DFT results

compound & space group & functional & cell volume V (Z = 4) [Å³] & volume per atom [Å³] \\
\hline
NiSrGe$_{2}$ & Cmcm, No. 63 & SevenNet-l3i5 (machine-learned potential) & 324.0 & 20.25 \\